First-principles data

[DFT (r2SCAN)] NbAl₂ (I4/mmm, #139): unit cell volume = 97.65 Å³, number of atoms in the cell = 6
[rev-vdW-DF2] body-centered cubic W: unit cell volume (2 atoms) = 31.59 Å³
[DFT (r2SCAN)] K2PdHg2Cl8 (C2/m): unit cell volume (26 atoms) = 701.1 Å³
[r2SCAN+rVV10] InSiPS (Pmn21): unit cell volume (Z = 2) = 165.8 Å³
[DFT (PBEsol)] TaNbCuAl₃ (R3m, #160): unit cell volume (hexagonal axes) = 266.3 Å³, number of atoms in the cell = 18, volume per atom = 14.80 Å³
[DFT (PBEsol)] ZnAs₂ (P3̄m1, #164): unit cell volume (3 atoms) = 55.30 Å³, volume per atom = 18.43 Å³
[r2SCAN+rVV10] HgIn₆Te₄ (P1̄, #2): unit cell volume = 334.7 Å³, number of atoms in the cell = 11
[PET-OMat-S (machine-learned potential)] HfGaAl₂ (P4/mmm, #123): unit cell volume = 68.41 Å³, number of formula units Z = 1, volume per atom = 17.10 Å³